When kesterite-type CZTS is calculated with derived from HSE06, and from the study of doping limits (r²SCAN, against HSE06's band edges), the energy difference between the n-type and p-type doping limits is 0.64 eV.
When Mg2GaO5B in Pbam (calculated at 600 K) is calculated with r²SCAN, the phonon thermal conductivity is 5.8 W/m·K, the κ_L (isotopically pure) is 6.0 W/m·K, the phonon thermal conductivity for a grain size of 100 nm is 4.9 W/m·K, the thermal diffusivity α (lattice only) is 1.5 mm²/s, the volumetric heat capacity at constant volume is 3.89 MJ/(m³ K) and the heat-capacity-weighted phonon–phonon linewidth in per cent of frequency is 3.2.
When a 2D sheet of hafnium niobium telluride Hf2NbTe2 in I4/mmm (3-layer) is calculated with r²SCAN+D3(BJ), the work function is 3.94 eV.
When the lanthanum iridium tin germanide La2Ir4Sn3Ge in P-4m2 is calculated with r²SCAN, the unscreened Drude plasma energy is 3.48 eV, the minimum unscreened plasma energy over polarizations is 1.86 eV, the lowest plasmon energy ħω_pl is 14.65 eV, the plasmonic FOM (−Re ε/Im ε) at 633 nm is 0.07, the solar absorptivity of the opaque material is 45 % and the VLT (10 nm film) is 31 %.
We ran r²SCAN on La2Sc3Ga4 intermetallic in P2_1/c and found that its plasma energy is 1.55 eV, its square root of the mean-square Fermi velocity is 1.90 ×10⁵ m/s, its product of resistivity and mean free path is 41.9 ×10⁻¹⁶ Ω m², its lowest free-carrier plasma energy is 1.22 eV, its largest principal plasma frequency is 1.70 eV and its ρ_0λ along the best axis is 35.7 ×10⁻¹⁶ Ω m².
When KV(SO4)2 in C2/m is calculated with r²SCAN+U, the mean atoms-in-molecules (AIM) charge on K is 0.91 e, the mean atoms-in-molecules (AIM) charge on V is 2.08 e, the mean atoms-in-molecules (AIM) charge on S is 4.10 e and the mean atoms-in-molecules (AIM) charge on O is -1.40 e.
We ran r²SCAN on Y4CoZn3 intermetallic in P4/mmm and found that its bulk modulus is 67 GPa.
When Co4Si3 in R3c is calculated with r²SCAN, the formation enthalpy is -0.23 eV per atom.
We ran r²SCAN on ordered BaS0.25Se0.75 in P4/mmm and found that its elastic stiffness constant C13 is 14.85 GPa, its elastic stiffness constant C33 is 90.95 GPa, its elastic stiffness constant C44 is 16.97 GPa, its Poisson's ratio from the Hill-averaged bulk and shear moduli is 0.254, its polycrystalline longitudinal sound velocity is 3.883 km/s and its transverse elastic wave velocity in the polycrystal is 2.229 km/s.
When a film of CdAs2O6(10-12) on SiO2(001) (I-42d) is calculated with r²SCAN+rVV10 with HSE06 band edges, the valence-band edge of the film above that of the substrate is 0.45 eV and the conduction-band edge of the film above that of the substrate is -3.16 eV.
When the gold thallium phosphide Au2TlP in I-42d is calculated with r²SCAN+rVV10, the energy above hull (E_hull) is 110 meV/atom, the cohesive energy per atom is 3.39 eV per atom, the ρ is 10.33 g/cm³ and the formation energy with SOC is 0.010 eV per atom.
We ran Boltzmann equation in r²SCAN, with Sn's mass set to 195.1 on the platinum tin oxide PtSnO4 in P2/m (temperature: 300, mass of: Sn, mass: 195.1) and found that its wave-like tunneling fraction of the lattice thermal conductivity at 300 K from the Boltzmann transport equation in r2SCAN with the mass of one element altered is 0.70 %, its Γ_4ph/Γ_total of heat-carrying phonons at 300 K (r2SCAN, BTE, mass of one element changed) is 14.7 %, its phonon MFP at 50% κ_L accumulation at 300 K from the r2SCAN BTE with the atomic mass of one element modified is 68.3 nm, its κ_ph,a (300 K, r2SCAN BTE, modified mass for one atomic species) is 19.80 W/m·K, its b-axis lattice thermal conductivity at 300 K (BTE, r2SCAN) with the atomic mass of one element changed is 37.14 W/m·K and its κ_L along c at 300 K (r2SCAN BTE, mass of one atomic species changed) is 21.91 W/m·K.
When iron in P6_3/mmc is calculated with r²SCAN, the volume magnetization μ_0M is 2.70 T and the DOS spin polarization at E_F is -64 %. In experiments on Fe (Im-3m), the saturation magnetisation is 2.15 T (purified).
When CoClF2 in P-1 is calculated with r²SCAN+U+rVV10 shifted to the HSE06 gap, the direct absorption edge (α = 1 μm⁻¹) is 3.32 eV, the calculated E_onset − E_g is 0.02 eV, the direct absorption edge (α = 10 μm⁻¹) is 7.43 eV, the α at 589 nm (direct transitions only) is 0.00 per μm and the ideal solar cell efficiency for a 0.5 μm thick absorber with direct absorption only is 1.6 %.
When BaSrMgSi2O7 in P21 (at 600 K) is calculated with r²SCAN, the lattice thermal conductivity κ_L in the a direction is 1.1 W/m·K, the κ_ph ∥ b is 2.0 W/m·K and the lattice thermal conductivity κ_l in the c direction is 2.0 W/m·K.
When MgB12C2 in Imma (at 300 K) is calculated with r²SCAN, the wavenumber below which modes carry 50% of the heat in a polycrystal with 100 nm grains is 280 1/cm and the wavenumber below which modes carry 90% of the heat in a polycrystal with 100 nm grains is 520 1/cm.
We ran r²SCAN on the strontium indium oxide Sr2In2O5 in C2/m and found that its electron effective mass m_n* (density of states) is 0.29 m_e, its effective conduction band density of states (300 K) is 4e+18 per cm³, its gap to the next-higher conduction band is 3.56 eV, its m_h is 1.8 m_e, its hole DOS effective mass is 4.6 m_e and its effective DOS N_v (T = 300 K) is 2.5e+20 per cm³.
When a neutral missing Mn atom in Zr2MnPd intermetallic in P4/mmm (μ_Mn at the Mn-rich limit) is calculated with r²SCAN, the net moment change is -0.9 Bohr magnetons.
We ran r²SCAN+rVV10 on amorphous SiO2-CaO-Al2O3 (molar ratio 77.2:16.9:5.8) (remark: a learned potential made the glass) and found that its glass-limit thermal conductivity at 300 K from Cahill's formula is 1.0 W/m·K, its high-temperature minimum thermal conductivity (Cahill model) is 1.2 W/m·K, its longitudinal speed of sound is 5.82 km/s and its transverse elastic wave velocity is 3.36 km/s.
We ran r²SCAN on the potassium indium sulfide KInS in P2_1/m (biaxial ε_∥ = +3%, (001) plane) and found that its lowest zone-centre optic mode frequency (negative when imaginary) is 47.51 1/cm, its average high-frequency dielectric constant is 5.562 and its long-wavelength refractive index n_∞ averaged over polarisation directions is 2.358.
When Ga2V8C3N3 in P-3m1 is calculated with r²SCAN, the per-atom electron population of the occupied C(2p) states is 3.3, the band center ε_2p − E_F of occupied C states is -4.66 eV, the per-atom electron population of the occupied N(2p) states is 4.2 and the band center ε_2p − E_F of occupied N states is -5.80 eV.
When TiS3 monolayer in contact with NbN(100) is calculated with r²SCAN+rVV10 with HSE06 band edges (remark: the sheet didn't stay whole; this method failed a lab check: a barrier's change between two contacts, against spectra), the n-type SBH is 0.204 eV and the p-type SBH is 0.911 eV.
We ran PBEsol on ZnMgSSe in P4/mmm and found that its lowest zone-centre optic mode frequency (negative when imaginary) is -90.34 1/cm.
We ran r²SCAN + spin-orbit coupling on the cesium thallium cadmium chloride Cs3Tl3CdCl8 in R-3m and found that its spin splitting of the valence band is 0.00 meV, its k-linear spin-splitting coefficient of the valence band is 0.00 eV Å, its conduction-band spin splitting is 0.00 meV and its conduction band spin splitting parameter α_c is 0.00 eV Å.